First-principles data

monoclinic Bi2Se3O10(110) with a face-centered cubic Ag(111) overlayer | r²SCAN+rVV10 with HSE06 band edges (remark: this method failed a lab check: a barrier's change between two metals on one substrate) | electron barrier: 1.20 eV | hole barrier: 3.49 eV
orthorhombic KO(010) with a bcc Cr(100) overlayer | r²SCAN+rVV10 with HSE06 band edges (remark: this method failed a lab check: a barrier's change between two metals on one substrate) | electron barrier: 1.44 eV | hole barrier: 2.79 eV
antimonene monolayer supported on Bi(0001) | r²SCAN+rVV10 with HSE06 band edges (remark: this method failed a lab check: a barrier's change between two contacts, against spectra) | electron barrier: 0.537 eV | hole barrier: 0.933 eV
γ-Sr2GeSe4(010) with a cubic LuPd(110) overlayer | r²SCAN+rVV10 with HSE06 band edges (remark: this method failed a lab check: a barrier's change between two metals on one substrate) | electron barrier: 0.43 eV | hole barrier: 2.21 eV
Ni(001) in contact with Al2O3(0001) (corundum structure) | r²SCAN+rVV10 with HSE06 band edges | electron barrier: 4.67 eV [observed: Ni on Al2O3: Schottky barrier for electrons = 3.5 eV (approximate, MOCVD film on GaN, reverse bias -1 V, thermal I-V activation energy)]
ZrS3 monolayer supported on In(001) | r²SCAN+rVV10 with HSE06 band edges (remark: this method failed a lab check: a barrier's change between two contacts, against spectra) | electron barrier: 0.0677 eV | hole barrier: 1.96 eV
monoclinic Li3TaO4(010) with a tetragonal Sn(110) overlayer | r²SCAN+rVV10 with HSE06 band edges (remark: this method failed a lab check: a barrier's change between two metals on one substrate) | electron barrier: 2.31 eV | hole barrier: 3.85 eV
ReO3 contact on ZnO(10-10) | r²SCAN with HSE06 band edges (remark: this method failed its lab check) | electron barrier: 0.83 eV | hole barrier: 1.67 eV
amorphous Y0.6Ta0.4O1.9 on GaN | r²SCAN with hybrid band edges (remark: a learned potential made the glass; this method failed a lab check: barrier for electrons) | electron barrier: 1.629 eV
ScSi contact on Si(001), with Ca segregated at the interface | r²SCAN with HSE06 band edges (remark: this method failed its lab check) | electron barrier: 0.24 eV | hole barrier: 0.88 eV
Pm-3m Ni3Si(100) on P-3m1 CaMg2N2(10-11) | r²SCAN+rVV10 with HSE06 band edges (remark: this method failed a lab check: a barrier's change between two metals on one substrate) | electron barrier: 1.73 eV | hole barrier: 1.57 eV